{"formula": "AgCoIrO6", "sg": "P-31c", "xc": "r2SCAN+U", "magnetization M [μB/atom]": 0.00}